## monoclinic Fe12Sc2P7 (Pm, monoclinic)
DFT (r2SCAN) results
remark: metallic, and in good metals electrons carry most of the heat
θ_Debye: 489 K
κL,min: 1.3 W/(m K)